HgMnPoO6 (space group P312) | DFT (r2SCAN) | VB1–VB2 splitting in the spin channel of the VBM 0.11 eV
NaV(SO4)2 (space group C2/m) | r2SCAN+U | VB1–VB2 splitting in the spin channel of the VBM 0.39 eV
FeSb3(PO4)4 (space group Pm) | r2SCAN+U | VB1–VB2 splitting in the spin channel of the VBM 0.44 eV
F7Fe6O5 (space group P1) | r2SCAN+U | VB1–VB2 splitting in the spin channel of the VBM 0.88 eV | magnitude of the VBM offset between spin channels 1.10 eV